Calculated properties

We ran r2SCAN on SrMn₄Bi₅ (P6₃/mmc, hexagonal) (remark: the magnetic order is undecided) and found that its magnetic moment is 15.34 μB per formula unit. When Ba₂ZnZrS₅ (Cmc2₁, orthorhombic) is calculated with r2SCAN, the net moment per formula unit is 0.00 μB. When sodium bismuthide (P6₃/mmc, hexagonal) is calculated with r2SCAN+rVV10, the magnetic moment is 0.00 μB/formula unit. When BiMnTe₂I (R3m, rhombohedral) is calculated with r2SCAN+rVV10, the total magnetic moment per formula unit is 0.00 μ_B. We ran r2SCAN on Pd₃Zn (Pm3̄m, cubic) and found that its total spin moment is 0.00 μB per formula unit. When Ra₂CrWO₆ (I4/mmm, tetragonal) is calculated with r2SCAN+U+rVV10, the magnetic moment is 0.00 μB/formula unit. When MnZrGeN3 (P1) is calculated with r2SCAN, the magnetic moment per formula unit is 0.00 μB. We ran r2SCAN+rVV10 on MnFeAl₂F₁₀ (C2/m, monoclinic) (remark: another spin order may be lower) and found that its total magnetic moment per formula unit is 9.00 μ_B. When Sr₂NiO₂F₂ (I4/mmm, tetragonal) is calculated with r2SCAN (remark: another spin order may be lower), the net moment is 1.12 μB/formula unit. When LaSnBi (Cmcm, orthorhombic) is calculated with r2SCAN+rVV10, the total magnetic moment is 0.00 μB per formula unit. We ran r2SCAN on HfSi₂N₄ (Pnma, orthorhombic) and found that its total magnetic moment is 0.00 μB per formula unit. We ran r2SCAN on La₃PdAlS₇ (P6₃, hexagonal) and found that its total spin moment is 0.00 μB per formula unit. When KHC₂O (P1, triclinic) is calculated with r2SCAN+rVV10, the magnetic moment per formula unit is 0.00 μB. When CaIr2Si2 (I4/mmm) is calculated with r2SCAN, the total magnetic moment is 0.00 μB per formula unit. We ran r2SCAN on LiAgPd₂F₆ (R3, rhombohedral) and found that its net moment per formula unit is 0.00 μB. When manganese trifluoride (P321, trigonal) is calculated with r2SCAN+U, the net moment per formula unit is 4.0 μB. When PtP₂S₆ (C2/m, monoclinic) is calculated with rev-vdW-DF2, the magnetic moment is 0.00 μB/formula unit. When Co5Pt4 (I4/mmm) is calculated with rSCAN, the total spin moment is 11.40 μB per formula unit. When FeRhNi2 (I4/mmm) is calculated with HSE12s, the total spin moment per formula unit is 6.19 μB. We ran r2SCAN on RbYO2 (P63/mmc) and found that its net moment is 0.00 μB/formula unit. When LuTi₂Mn₃ (P4/mmm, tetragonal) is calculated with r2SCAN (remark: doubtful; another spin order may be lower), the total magnetic moment is 6.83 μB/formula unit. When Na₂Ca₃CuSb₃ (Amm2, orthorhombic) is calculated with HSE06, the total spin moment per formula unit is 0.00 μB. When In2AsP (Cmmm) is calculated with r2SCAN+rVV10, the magnetic moment per formula unit is 0.00 μB. When InGaTeO₆ (P312, trigonal) is calculated with r2SCAN+rVV10, the total spin moment is 0.00 μB/formula unit.